Crystal	Symmetry	System	Functional	Remark	Surface energy σ [J m⁻²]
ordered Sn0.25Ge0.5Si0.25	I-42d, no. 122	(100) slab	r²SCAN	-	1.00
MgAlNbWN4	P3m1, no. 156	(0001) slab	r²SCAN	may be polar	2.66
Hf4MoN4	I4/m, no. 87	(100) slab	r²SCAN	-	2.28
KBaAu4	P6/mmm, no. 191	(10-13) slab	r²SCAN	-	0.46
Mg5Pd6Si	Cmmm, no. 65	(021) slab, terminated by a half layer of Mg over Pd	r²SCAN	-	1.39
YSn2	Cmcm, no. 63	(021) slab, terminated by Sn over Sn and Y	r²SCAN	-	0.89
PbGd12In3O24	R-3, no. 148	(0001) slab	r²SCAN	may be polar	1.15
Zn3Te2Se	Cc, no. 9	(010) slab, terminated by Zn2TeSe over Zn	r2SCAN+rVV10	-	0.48
ZrGeO4	I41/amd, no. 141	(101) slab, terminated by Zr over 2 O	r²SCAN	-	1.49
CuNb2Te4	Pm, no. 6	(10-2) slab	r2SCAN+rVV10	-	0.54
Ta2Au	P42/mnm	(100) surface	r²SCAN	-	2.45
AlSI	Pca21, no. 29	(120) slab	r2SCAN+rVV10	-	0.22
V3Mn2Ru	P4/mmm, no. 123	(100) slab, terminated by a half layer of V over Mn2Ru	r²SCAN	-	2.52
Ag8Mg16Ga7SnPS31	Cm, no. 8	(010) slab	r²SCAN	may be polar	0.60
SrBiSbO6	P312, no. 149	(2-1-12) slab	r²SCAN	-	0.95
Mg2RhZn	Cmcm	(100) surface, ending in Mg over RhZn	r²SCAN	-	0.97
ordered CdSe1.5S0.5	Cm, no. 8	(001) slab	r2SCAN+rVV10	-	0.27
TaSnSe2	P63/mmc, no. 194	(11-20) slab, 8.5 Å film	HSE	doubtful: it includes the strain energy of another functional's geometry	0.86
TiTa2C2	C2/c, no. 15	(110) slab, 17.7 Å film	GGA-PBEsol	-	3.66
ordered Mg0.75Hg0.25O	Pm-3m, no. 221	(100) slab	r2SCAN+rVV10	-	0.59
ordered BaSn0.5Ge0.5	Amm2, no. 38	(010) slab, 10.3 Å film	PBEsol+D3(BJ)	doubtful: it includes the strain energy of another functional's geometry	0.95
Ba2FeTaO6	Fm-3m, no. 225	(111) slab, terminated by a half layer of Fe over BaO3	r2SCAN+U	-	1.36
Ga3P6N13	R3m	(11-20) surface	r²SCAN	-	2.46
ordered Sn0.1Ge0.4Si0.5	I-4, no. 82	(321) slab	r²SCAN	may be polar	1.30